Computed values

According to PET-OMAD-S (machine-learned potential), La2Ag3Cu3Al4 (space group Amm2) has a conventional cell volume of 433.0 Å³ and a number of formula units Z of 2.
According to vdW-DF, LiIrIn2 (space group Fm-3m) has a conventional cell volume of 294.3 Å³ and a number of atoms in the cell of 16.
At the r2SCAN level, CsAgPdCl6 (space group F-43m) shows a conventional cell volume (Z = 4) of 1002 Å³.
At the PBE level, KScSe2 (space group R-3m) shows a conventional cell volume (hexagonal axes) of 318.4 Å³ and a number of formula units Z of 3.
According to MACE-MPA-0+D3(BJ) (machine-learned potential), strontium metatantalate (space group C2/m) has a conventional cell volume (18 atoms) of 265.9 Å³.
According to PBEsol, Zr8SnGe3 (space group I4mm) has a conventional cell volume of 485.4 Å³, a number of atoms in the cell of 24 and a volume per atom of 20.23 Å³.
At the r2SCAN level, IrCu3Al6 (space group P3m1) shows a conventional cell volume of 149.2 Å³ and a number of atoms in the cell of 10.
At the HSE03 level, KNa2TlBr4 (space group P2/m) shows a conventional cell volume (8 atoms) of 257.2 Å³.